Simulation summary

r2SCAN with spin–orbit coupling predicts that electron carriers in Cu2Mg2Sr3Sb4 [P-3m1] (remark: The undoped crystal's own electrons and holes change the coefficient by 10 μV/K or more up to 10¹⁹ per cm³ at 600 K and up to 10²⁰ at 900 K, and the second set's often at heavier doping and lower temperature too. Those values, of which some even have their sign reversed, hang on the gap, and on giving electrons and holes the same relaxation time. r2SCAN usually makes a gap too narrow. HSE06 gives these bands a gap of 0.60 eV) has a thermopower at 900 K for a doping level of 1e+18 cm⁻³ of 45 uV/K, a thermopower at 900 K for a doping level of 1e+19 cm⁻³ of -109 uV/K, a thermopower at 900 K for a doping level of 1e+20 cm⁻³ of -294 uV/K and a thermopower at 900 K for a doping level of 1e+21 cm⁻³ of -140 uV/K.
r2SCAN with spin–orbit coupling predicts that electron carriers in Cu3AsO4 [P-43m] (remark: The undoped crystal's own electrons and holes change the coefficient by 10 μV/K or more up to 10²¹ per cm³ at 300 K, up to 10²¹ at 600 K and up to 10²¹ at 900 K, and the second set's often at heavier doping and lower temperature too. Those values, of which some even have their sign reversed, hang on the overlap, and on giving electrons and holes the same relaxation time. r2SCAN can close a real gap. HSE06 gives these bands a gap of 0.36 eV) has a thermopower at 900 K for a doping level of 1e+18 cm⁻³ of -24 uV/K, a thermopower at 900 K for a doping level of 1e+19 cm⁻³ of -24 uV/K, a thermopower at 900 K for a doping level of 1e+20 cm⁻³ of -25 uV/K and a thermopower at 900 K for a doping level of 1e+21 cm⁻³ of -32 uV/K.
r2SCAN with spin–orbit coupling predicts that positive charge carriers (holes) in HgAs2O6 [P-31m] has a thermopower at 900 K for a doping level of 1e+18 cm⁻³ of 827 uV/K, a thermopower at 900 K for a doping level of 1e+19 cm⁻³ of 632 uV/K, a thermopower at 900 K for a doping level of 1e+20 cm⁻³ of 433 uV/K and a thermopower at 900 K for a doping level of 1e+21 cm⁻³ of 234 uV/K.
r2SCAN with spin–orbit coupling predicts that electron carriers in AlCa2SbO6 [P2_1/c] has a thermopower at 900 K for a doping level of 1e+18 cm⁻³ of -555 uV/K, a thermopower at 900 K for a doping level of 1e+19 cm⁻³ of -358 uV/K and a thermopower at 900 K for a doping level of 1e+20 cm⁻³ of -174 uV/K.
HSE06 with spin–orbit coupling gives electron carriers in Zn2GeSiN4 [I-4] a thermopower at 900 K for a doping level of 1e+18 cm⁻³ of -474 uV/K, a thermopower at 900 K for a doping level of 1e+19 cm⁻³ of -280 uV/K and a thermopower at 900 K for a doping level of 1e+20 cm⁻³ of -112 uV/K.
r2SCAN with spin–orbit coupling predicts that electron carriers in TaSr2N3 [C2/c] has a thermopower at 900 K for a doping level of 1e+18 cm⁻³ of -782 uV/K, a thermopower at 900 K for a doping level of 1e+19 cm⁻³ of -584 uV/K, a thermopower at 900 K for a doping level of 1e+20 cm⁻³ of -386 uV/K and a thermopower at 900 K for a doping level of 1e+21 cm⁻³ of -191 uV/K.
r2SCAN with spin–orbit coupling predicts that electron carriers in ZnCu2SiSe3S [Cm] has a thermopower at 900 K for a doping level of 1e+18 cm⁻³ of -432 uV/K, a thermopower at 900 K for a doping level of 1e+19 cm⁻³ of -251 uV/K and a thermopower at 900 K for a doping level of 1e+20 cm⁻³ of -140 uV/K.
HSE06 with spin–orbit coupling predicts that electron carriers in Pt2HfMgSb2 [I-42d] has a thermopower at 900 K for a doping level of 1e+18 cm⁻³ of 11 uV/K, a thermopower at 900 K for a doping level of 1e+19 cm⁻³ of -90 uV/K and a thermopower at 900 K for a doping level of 1e+20 cm⁻³ of -130 uV/K.
r2SCAN with spin–orbit coupling gives positive charge carriers (holes) in pyrite-type PdAs2 (remark: The undoped crystal's own electrons and holes change the coefficient by 10 μV/K or more up to 10²¹ per cm³ at 300 K, up to 10²¹ at 600 K and up to 10²¹ at 900 K, and the second set's often at heavier doping and lower temperature too. Those values hang on the overlap, and on giving electrons and holes the same relaxation time. r2SCAN can close a real gap. HSE06 gives these bands no gap) a thermopower at 900 K for a doping level of 1e+18 cm⁻³ of 25 uV/K, a thermopower at 900 K for a doping level of 1e+19 cm⁻³ of 25 uV/K, a thermopower at 900 K for a doping level of 1e+20 cm⁻³ of 30 uV/K and a thermopower at 900 K for a doping level of 1e+21 cm⁻³ of 60 uV/K.
r2SCAN with spin–orbit coupling predicts that holes in defect chalcopyrite CdAl2Se4 [I-4] has a thermopower at 900 K for a doping level of 1e+18 cm⁻³ of 804 uV/K, a thermopower at 900 K for a doping level of 1e+19 cm⁻³ of 606 uV/K, a thermopower at 900 K for a doping level of 1e+20 cm⁻³ of 408 uV/K and a thermopower at 900 K for a doping level of 1e+21 cm⁻³ of 214 uV/K.
HSE06 with spin–orbit coupling gives positive charge carriers (holes) in CdAg2GeTeSe3 [Cm] a thermopower at 900 K for a doping level of 1e+18 cm⁻³ of 175 uV/K, a thermopower at 900 K for a doping level of 1e+19 cm⁻³ of 464 uV/K, a thermopower at 900 K for a doping level of 1e+20 cm⁻³ of 287 uV/K and a thermopower at 900 K for a doping level of 1e+21 cm⁻³ of 128 uV/K.
HSE06 with spin–orbit coupling gives electrons in BaHf(BO3)2 [R-3c] a thermopower at 900 K for a doping level of 1e+18 cm⁻³ of -670 uV/K, a thermopower at 900 K for a doping level of 1e+19 cm⁻³ of -472 uV/K, a thermopower at 900 K for a doping level of 1e+20 cm⁻³ of -278 uV/K and a thermopower at 900 K for a doping level of 1e+21 cm⁻³ of -114 uV/K.
r2SCAN with spin–orbit coupling predicts that positive charge carriers (holes) in MgGeF6 [R-3] (remark: The holes are so heavy that they may hop rather than move in bands, which the calculation assumes) has a thermopower at 900 K for a doping level of 1e+18 cm⁻³ of 944 uV/K, a thermopower at 900 K for a doping level of 1e+19 cm⁻³ of 746 uV/K, a thermopower at 900 K for a doping level of 1e+20 cm⁻³ of 548 uV/K and a thermopower at 900 K for a doping level of 1e+21 cm⁻³ of 349 uV/K.
r2SCAN with spin–orbit coupling predicts that positive charge carriers (holes) in ZrCoCuS4 [Imma] (remark: The undoped crystal's own electrons and holes change the coefficient by 10 μV/K or more up to 10¹⁸ per cm³ at 300 K, up to 10²⁰ at 600 K and up to 10²⁰ at 900 K, and the second set's often at heavier doping and lower temperature too. Those values, of which some even have their sign reversed, hang on the gap, and on giving electrons and holes the same relaxation time. r2SCAN usually makes a gap too narrow) has a thermopower at 900 K for a doping level of 1e+18 cm⁻³ of -34 uV/K, a thermopower at 900 K for a doping level of 1e+19 cm⁻³ of -15 uV/K, a thermopower at 900 K for a doping level of 1e+20 cm⁻³ of 140 uV/K and a thermopower at 900 K for a doping level of 1e+21 cm⁻³ of 154 uV/K.
r2SCAN with spin–orbit coupling gives electron carriers in TiZrCa2Ge2O10 [P-1] a thermopower at 900 K for a doping level of 1e+18 cm⁻³ of -781 uV/K, a thermopower at 900 K for a doping level of 1e+19 cm⁻³ of -582 uV/K, a thermopower at 900 K for a doping level of 1e+20 cm⁻³ of -384 uV/K and a thermopower at 900 K for a doping level of 1e+21 cm⁻³ of -182 uV/K.
HSE06 with spin–orbit coupling predicts that electron carriers in BaSi7P10 [P1] has a thermopower at 900 K for a doping level of 1e+18 cm⁻³ of -625 uV/K, a thermopower at 900 K for a doping level of 1e+19 cm⁻³ of -429 uV/K, a thermopower at 900 K for a doping level of 1e+20 cm⁻³ of -244 uV/K and a thermopower at 900 K for a doping level of 1e+21 cm⁻³ of -97 uV/K.
HSE06 with spin–orbit coupling predicts that electron carriers in CuBaTeF [P4/nmm] has a thermopower at 900 K for a doping level of 1e+18 cm⁻³ of -520 uV/K, a thermopower at 900 K for a doping level of 1e+19 cm⁻³ of -324 uV/K and a thermopower at 900 K for a doping level of 1e+20 cm⁻³ of -143 uV/K.
r2SCAN with spin–orbit coupling predicts that electron carriers in ScBiTe3 [R3m] (remark: The undoped crystal's own electrons and holes change the coefficient by 10 μV/K or more up to 10¹⁹ per cm³ at 300 K, up to 10¹⁹ at 600 K and up to 10²⁰ at 900 K, and the second set's often at heavier doping and lower temperature too. Those values, of which some even have their sign reversed, hang on the gap, and on giving electrons and holes the same relaxation time. r2SCAN usually makes a gap too narrow. HSE06 gives these bands a gap of 0.02 eV) has a thermopower at 900 K for a doping level of 1e+18 cm⁻³ of 26 uV/K, a thermopower at 900 K for a doping level of 1e+19 cm⁻³ of -2 uV/K, a thermopower at 900 K for a doping level of 1e+20 cm⁻³ of -119 uV/K and a thermopower at 900 K for a doping level of 1e+21 cm⁻³ of -63 uV/K.
r2SCAN with spin–orbit coupling predicts that positive charge carriers (holes) in SnAuSm [P6_3mc] (remark: The undoped crystal's own electrons and holes change the coefficient by 10 μV/K or more up to 10²⁰ per cm³ at 300 K, up to 10²⁰ at 600 K and up to 10²⁰ at 900 K, and the second set's often at heavier doping and lower temperature too. Those values, of which some even have their sign reversed, hang on the overlap, and on giving electrons and holes the same relaxation time. r2SCAN can close a real gap. In the DFT code and without spin-orbit coupling, HSE06 gives these bands no gap) has a thermopower at 900 K for a doping level of 1e+18 cm⁻³ of -17 uV/K, a thermopower at 900 K for a doping level of 1e+19 cm⁻³ of -16 uV/K, a thermopower at 900 K for a doping level of 1e+20 cm⁻³ of -8 uV/K and a thermopower at 900 K for a doping level of 1e+21 cm⁻³ of 26 uV/K.
r2SCAN with spin–orbit coupling gives positive charge carriers (holes) in MoMg3N4 [C2/m] a thermopower at 900 K for a doping level of 1e+18 cm⁻³ of 657 uV/K, a thermopower at 900 K for a doping level of 1e+19 cm⁻³ of 460 uV/K, a thermopower at 900 K for a doping level of 1e+20 cm⁻³ of 267 uV/K and a thermopower at 900 K for a doping level of 1e+21 cm⁻³ of 114 uV/K.
r2SCAN with spin–orbit coupling predicts that positive charge carriers (holes) in Ti2Ba5N6 [P-1] has a thermopower at 900 K for a doping level of 1e+18 cm⁻³ of 783 uV/K, a thermopower at 900 K for a doping level of 1e+19 cm⁻³ of 585 uV/K, a thermopower at 900 K for a doping level of 1e+20 cm⁻³ of 386 uV/K and a thermopower at 900 K for a doping level of 1e+21 cm⁻³ of 185 uV/K.
r2SCAN with spin–orbit coupling predicts that electron carriers in ZnLaCsTe3 [Cmcm] has a thermopower at 900 K for a doping level of 1e+18 cm⁻³ of -636 uV/K, a thermopower at 900 K for a doping level of 1e+19 cm⁻³ of -438 uV/K, a thermopower at 900 K for a doping level of 1e+20 cm⁻³ of -243 uV/K and a thermopower at 900 K for a doping level of 1e+21 cm⁻³ of -90 uV/K.
r2SCAN with spin–orbit coupling predicts that electron carriers in TiMg6O8 [Fm-3m] has a thermopower at 900 K for a doping level of 1e+18 cm⁻³ of -874 uV/K, a thermopower at 900 K for a doping level of 1e+19 cm⁻³ of -676 uV/K, a thermopower at 900 K for a doping level of 1e+20 cm⁻³ of -478 uV/K and a thermopower at 900 K for a doping level of 1e+21 cm⁻³ of -278 uV/K.
r2SCAN with spin–orbit coupling predicts that positive charge carriers (holes) in InCdSbS [R3m] (remark: The undoped crystal's own electrons and holes change the coefficient by 10 μV/K or more up to 10¹⁹ per cm³ at 300 K, up to 10¹⁹ at 600 K and up to 10²⁰ at 900 K, and the second set's often at heavier doping and lower temperature too. Those values hang on the gap, and on giving electrons and holes the same relaxation time. r2SCAN usually makes a gap too narrow. HSE06 gives these bands a gap of 0.04 eV) has a thermopower at 900 K for a doping level of 1e+18 cm⁻³ of 2 uV/K, a thermopower at 900 K for a doping level of 1e+19 cm⁻³ of 25 uV/K and a thermopower at 900 K for a doping level of 1e+20 cm⁻³ of 116 uV/K.
r2SCAN with spin–orbit coupling gives positive charge carriers (holes) in fergusonite NbHoO4 a thermopower at 900 K for a doping level of 1e+18 cm⁻³ of 809 uV/K, a thermopower at 900 K for a doping level of 1e+19 cm⁻³ of 611 uV/K, a thermopower at 900 K for a doping level of 1e+20 cm⁻³ of 414 uV/K and a thermopower at 900 K for a doping level of 1e+21 cm⁻³ of 225 uV/K.
r2SCAN with spin–orbit coupling gives positive charge carriers (holes) in Al2AuAgO4 [P-6m2] (remark: The undoped crystal's own electrons and holes change the coefficient by 10 μV/K or more up to 10¹⁸ per cm³ at 600 K and up to 10¹⁹ at 900 K, and the second set's often at heavier doping and lower temperature too. Those values hang on the gap, and on giving electrons and holes the same relaxation time. r2SCAN usually makes a gap too narrow. HSE06 gives these bands a gap of 1.36 eV) a thermopower at 900 K for a doping level of 1e+19 cm⁻³ of 351 uV/K, a thermopower at 900 K for a doping level of 1e+20 cm⁻³ of 365 uV/K and a thermopower at 900 K for a doping level of 1e+21 cm⁻³ of 180 uV/K.
r2SCAN with spin–orbit coupling predicts that positive charge carriers (holes) in BeMgTe2 [Pmn2_1] has a thermopower at 900 K for a doping level of 1e+18 cm⁻³ of 623 uV/K, a thermopower at 900 K for a doping level of 1e+19 cm⁻³ of 427 uV/K, a thermopower at 900 K for a doping level of 1e+20 cm⁻³ of 242 uV/K and a thermopower at 900 K for a doping level of 1e+21 cm⁻³ of 98 uV/K.
r2SCAN with spin–orbit coupling predicts that holes in ZrSe2 [P63mc] (remark: The undoped crystal's own electrons and holes change the coefficient by 10 μV/K or more up to 10¹⁸ per cm³ at 600 K and up to 10¹⁹ at 900 K, and the second set's often at heavier doping and lower temperature too. Those values hang on the gap, and on giving electrons and holes the same relaxation time. r2SCAN usually makes a gap too narrow. HSE06 gives these bands a gap of 0.92 eV) has a thermopower at 900 K for a doping level of 1e+19 cm⁻³ of 232 uV/K, a thermopower at 900 K for a doping level of 1e+20 cm⁻³ of 248 uV/K and a thermopower at 900 K for a doping level of 1e+21 cm⁻³ of 89 uV/K.
HSE06 with spin–orbit coupling gives positive charge carriers (holes) in Zn3CdSe4 [P-43m] a thermopower at 900 K for a doping level of 1e+18 cm⁻³ of 675 uV/K, a thermopower at 900 K for a doping level of 1e+19 cm⁻³ of 477 uV/K, a thermopower at 900 K for a doping level of 1e+20 cm⁻³ of 285 uV/K and a thermopower at 900 K for a doping level of 1e+21 cm⁻³ of 130 uV/K.
r2SCAN with spin–orbit coupling gives positive charge carriers (holes) in AuLaBaTe3 [Cmcm] (remark: The undoped crystal's own electrons and holes change the coefficient by 10 μV/K or more up to 10¹⁸ per cm³ at 900 K, and the second set's often at heavier doping and lower temperature too. Those values hang on the gap, and on giving electrons and holes the same relaxation time. r2SCAN usually makes a gap too narrow. HSE06 gives these bands a gap of 1.17 eV) a thermopower at 900 K for a doping level of 1e+18 cm⁻³ of 556 uV/K, a thermopower at 900 K for a doping level of 1e+19 cm⁻³ of 399 uV/K, a thermopower at 900 K for a doping level of 1e+20 cm⁻³ of 218 uV/K and a thermopower at 900 K for a doping level of 1e+21 cm⁻³ of 76 uV/K.
HSE06 with spin–orbit coupling gives electrons in Al2SiTe [I-42d] a thermopower at 900 K for a doping level of 1e+18 cm⁻³ of -637 uV/K, a thermopower at 900 K for a doping level of 1e+19 cm⁻³ of -440 uV/K, a thermopower at 900 K for a doping level of 1e+20 cm⁻³ of -248 uV/K and a thermopower at 900 K for a doping level of 1e+21 cm⁻³ of -99 uV/K.
HSE06 with spin–orbit coupling gives positive charge carriers (holes) in double perovskite NbAlCa2O6 a thermopower at 900 K for a doping level of 1e+18 cm⁻³ of 895 uV/K, a thermopower at 900 K for a doping level of 1e+19 cm⁻³ of 697 uV/K, a thermopower at 900 K for a doping level of 1e+20 cm⁻³ of 498 uV/K and a thermopower at 900 K for a doping level of 1e+21 cm⁻³ of 301 uV/K.